## CdHgSeTe in Pmm2
DFT-LDA results
unit cell volume: 122.0 Å³
number of atoms in the cell: 4

## vacancy-ordered double perovskite Cs2TiCl6
r2SCAN+rVV10 results
unit cell volume (Z = 4): 1045 Å³